Simulation summary

Crystal	Space group	System	Method	Result	measured
C13H10Br2FNO	#2	-	HSE	calculated band gap 3.2 eV	-
VO2 (vanadium dioxide)	#1	-	r²SCAN+U	calculated band gap 0.4 eV	VO2 (monoclinic): band gap 0.7 eV (semiconducting phase below 68 C)
Cs4Rb2C32Te9	#25	-	r²SCAN+rVV10	formation energy -0.2 eV/atom	-
PdPb3P4	#121	-	SCAN	calculated band gap 0.0 eV	-
Bi2InTaO7	#74	-	r²SCAN	quadrupole coupling size (Ta) 1289 MHz; highest NQR line (Ta) 276 MHz	-
Ba2YTaO6 (barium yttrium tantalate)	#87	Ti_Ta center	r²SCAN with HSE06 band edges	unpaired electrons (charge +1) 0.00; unpaired electrons (charge 0) 1; unpaired electrons (charge -1) 0.00; unpaired electrons (charge -2) 1	-
Ba2AgZn4Si3	#115	-	r²SCAN	absorption of a small sphere in water (400 to 700 nm) 12 μm²/μm³; absorption of a small sphere in water (700 to 1350 nm) 5.6 μm²/μm³	-
La3Au4In4	Immm	-	r²SCAN	interband ε2 (3 eV) 11; interband ε2 (5 eV) 6.8	-